A neutral F vacancy in CaCuSeF in P4/nmm (F-rich) was studied in r²SCAN, where its defect formation energy equals 6.78 eV. A neutral Sr vacancy (VSr) in GeN<sub>2</sub>Sr in No. 14 (32-site supercell, all Δμ = 0 relative to the elemental phases) was studied in GGA-PBEsol, where its defect formation energy equals 6.11 eV.